Calculated properties

With linear response in r2SCAN, we obtain for NiSc₃Si₃ (#12) a dimensionless e-ph coupling constant of 0.33. Calculations on α-SV₃ with linear response in r2SCAN yield a dimensionless e-ph coupling constant of 0.62.